Sr3CaCu4O8 (Pmmm), (001) surface, ending in CuO over SrO, CuO, SrO, CuO and CaO, from the bulk band edges by r²SCAN => conduction band minimum below the vacuum level 5.9 eV
Rb2Ag(SCN)3 (P21/c, monoclinic) by r²SCAN => effective hole mass along a direction tilted 3° from the c axis 1.9 m_e, hole eff. mass (b direction) 4.4 m_e, hole eff. mass (3° from bc-plane normal) 23 m_e
CaTiNb2N5 (P21/m) by r²SCAN => volume 13 Å3/atom
AgCuGa2Te2Se2 (C2), at 300 K by r2SCAN+rVV10 => κL along a 2.2 W m-1 K-1, κph ∥ b 1.9 W m-1 K-1, κph ∥ c 2.3 W m-1 K-1
TaTi5 (P6/mmm, hexagonal) by vdW-DF2 (remark: doubtful: it includes the strain energy of another functional's geometry) => mixing energy relative to Ti and Ta in the P6/mmm structure -6.942 meV per atom
Li4Pt2AlGe (P-4m2, tetragonal) by r²SCAN => Drude plasma frequency 6.11 eV, root-mean-square Fermi velocity 7.85 ×10⁵ m/s, λ × ρ0 10.8 ×10⁻¹⁶ Ω m², smallest intraband plasma frequency 5.37 eV, max. plasma freq. 6.45 eV, ρ × λ (best axis) 9.69 ×10⁻¹⁶ Ω m²
W2NiB2 (Immm, orthorhombic), free holes by r2SCAN + spin-orbit coupling (remark: The undoped crystal's own electrons and holes change the coefficient by 10 μV/K or more up to 10²¹ per cm³ at 300 K, up to 10²¹ at 600 K and up to 10²¹ at 900 K, and the second set's often at heavier doping and lower temperature too. Those values hang on the overlap, and on giving electrons and holes the same relaxation time. r2SCAN can close a real gap. HSE06 gives these bands no gap) => Seebeck coefficient at 300 K and a carrier concentration of 1e+18 cm⁻³ 3 μV K⁻¹, Seebeck coefficient at 300 K and a carrier concentration of 1e+19 cm⁻³ 3 μV K⁻¹, Seebeck coefficient at 300 K and a carrier concentration of 1e+20 cm⁻³ 4 μV K⁻¹, Seebeck coefficient at 300 K and a carrier concentration of 1e+21 cm⁻³ 18 μV K⁻¹
BaI2·2H2O (C2/c, monoclinic) by r²SCAN => conduction-band density-of-states effective mass 0.31 m_e, effective density of states at the conduction band edge at 300 K 4.3e+18 cm⁻³, energy offset of the second conduction band from the first 0.82 eV, hole effective mass 1.2 m_e, hole DOS mass mdh 3.5 m_e, 300 K effective density of valence-band states NV 1.6e+20 cm⁻³
SrLa2Ni4Ga2 (C2/m) by r²SCAN => 4s-projected electron count per Ga site in the occupied bands 1.3, occupied Ga 4s band center relative to the Fermi level -6.84 eV, 4p-projected electron count per Ga site in the occupied bands 2.6, occupied Ga 4p band center relative to the Fermi level -2.55 eV
Ba2Pd2In (Fdd2, orthorhombic) by r²SCAN => ρλ along the worst axis 39.7 ×10⁻¹⁶ Ω m²
Hf2Ni2Pt (P4/mbm) by r²SCAN => color coordinate L* 77, CIELAB red-green coordinate a* 2, b* value 8, C* 8
Sr4LaTe5 (I4/mmm, tetragonal) by r2SCAN+rVV10 => incompressibility 41 GPa
Pt3Se4 (Fd-3m) by r²SCAN => bandgap calculated with spin–orbit coupling (SOC) 0.00 eV
Pd2As (Cmc21, orthorhombic) by HSE06 + spin-orbit coupling => σa/τ (undoped, 300 K) 200 ×10¹⁸ per Ω m s, σa/τ (undoped, 600 K) 210 ×10¹⁸ per Ω m s, σa/τ (undoped, 900 K) 210 ×10¹⁸ per Ω m s, undoped electrical conductivity over relaxation time along the b axis at 300 K 210 ×10¹⁸ per Ω m s, undoped electrical conductivity over relaxation time along the b axis at 600 K 200 ×10¹⁸ per Ω m s, undoped electrical conductivity over relaxation time along the b axis at 900 K 200 ×10¹⁸ per Ω m s
La8Ga2Ti2O19 (Pm, monoclinic) by r²SCAN => linear pressure coefficient of Eg -3.1 meV/GPa, calculated ∂Eg/∂(ln V) 0.35 eV, calculated rate of change of the minimum vertical gap with the natural logarithm of volume 0.35 eV, bulk modulus of elasticity 116 GPa
LuMnO3 (P63cm) by r2SCAN+rVV10 => G_iso 80.3 GPa, tensile modulus (isotropic) 210 GPa, Poisson coefficient ν in the isotropic approximation 0.307, elastic stiffness constant C11 244 GPa, elastic stiffness constant C12 131 GPa, elastic stiffness constant C13 136 GPa
C8H12O2 (P-1, triclinic) by r2SCAN+rVV10 => bulk modulus divided by modulus of rigidity 1.97, longitudinal wave speed cL 3.86 km/s, S-wave velocity VS 2.13 km/s, mean sound velocity vm 2.37 km/s, characteristic Debye temperature Θ 354 K, minimum lattice contribution to the thermal conductivity 1.1 W m-1 K-1
Mg3Zn7Ga2 (R-3m) by r²SCAN => interband contribution to ε2 at 3 eV 11, interband contribution to ε2 at 5 eV 1.9
Ti2AlC on Ge(111) by r2SCAN with HSE06 band edges (remark: this method failed its lab check) => electron Schottky barrier 0.34 eV, hole Schottky barrier 0.31 eV
Na2LiAlF6 (P21/c) by r²SCAN => mass-specific isochoric heat capacity at 298 K 1.05 J/g·K
Mg3Zn3S2Se4 (Cm, monoclinic), +1% strain applied along the [010] axis by HSE => calculated VBM–CBM gap 3.0 eV
magnesium heptaboride (Imma, orthorhombic), Mg vacancy, 4e (0, 0.25, 0.63) by r2SCAN with HSE06 band edges => zero-phonon line (ZPL) for electron capture at q = -1 1.09 eV, lattice reorganization energy λ (e⁻ capture, initial q = -1) 0.50 eV, average vibrational quantum for electron capture by a centre of charge -1 58 meV, Huang–Rhys factor S (lower bound, electron capture, q = -1) 8.6, classical barrier for electron capture by multiphonon emission at a center of charge -1 0.18 eV, luminescence peak if a centre of charge -1 captures an electron radiatively 0.59 eV
LaHfNO2 (I212121, orthorhombic), neutral La vacancy, cell size N_atoms = 30 by r²SCAN => average nearest-neighbor outward relaxation at the defect site 0.428 Å, maximum atomic displacement in the host lattice 0.487 Å
Ta2CoB2 (P4/mbm) by r²SCAN => Vzz(Ta) -9.43 ×10²¹ V/m², EFG asymmetry (Ta) 0.75, Ta quadrupolar coupling magnitude 723 MHz, highest ν_NQR(Ta) 146 MHz, Vzz(Co) -1.40 ×10²¹ V/m², EFG asymmetry (Co) 0.00
AlB2-type HfB2 (P6/mmm) by GGA-PBEsol => D(E) averaged from about 0.4 eV below to about 0.4 eV above EF 0.101 states/eV per atom, direction-averaged ωp 4.736 eV, in-plane Drude plasma frequency 4.816 eV, c-axis Drude plasma frequency 4.572 eV, direction-averaged ρλ 21.61 10⁻¹⁶ Ω m², ρλ figure of merit for basal-plane transport 20.90 10⁻¹⁶ Ω m²
La2RhPt9 (Cmmm) by r²SCAN => interband contribution to ε2 at 3 eV 15, interband contribution to ε2 at 5 eV 7.7
MgTaPd4 (C2/m) by r²SCAN => Drude plasma frequency 4.74 eV, root-mean-square Fermi velocity 5.24 ×10⁵ m/s, λ × ρ0 12.2 ×10⁻¹⁶ Ω m², smallest intraband plasma frequency 3.71 eV, max. plasma freq. 6.14 eV, ρ × λ (best axis) 7.36 ×10⁻¹⁶ Ω m²
Sc2S3 (Pnma) by r²SCAN => conduction-band density-of-states effective mass 1.8 m_e, effective density of states at the conduction band edge at 300 K 6e+19 cm⁻³, energy offset of the second conduction band from the first 0.00 eV, hole effective mass 0.75 m_e, hole DOS mass mdh 1.0 m_e, 300 K effective density of valence-band states NV 2.5e+19 cm⁻³
HfZrO4 (P21), S on O's site, site 2a at 0.43 0.14 0.37, in the growth that favours it most by r2SCAN with HSE06 band edges (remark: further charges may be stable) => formation energy ΔEf with the Fermi level at the center of the bandgap 2.25 eV
ordered Zr0.75Ti0.25O2 (Ia-3, cubic) by HSE => volume 11 Å3/atom
BaNiRuO6 (C2, monoclinic) by r²SCAN => antiferromagnetic ordering temperature 99 K, mean-field estimate of the ordering temperature 212 K, Curie-Weiss temperature θCW -130 K, spin-wave bandwidth 161 meV, maximum magnon velocity v_max 38 km/s, spin-wave velocity along the slowest direction 14 km/s
ordered In0.75Al0.25Sb (Pm, monoclinic), neutral antisite In on the Al sublattice, cell size N_atoms = 32 by evGW0@r2SCAN => calculated width of the largest electronic gap close to EF 0.627 eV, calculated E_LUMO − E_HOMO 0.627 eV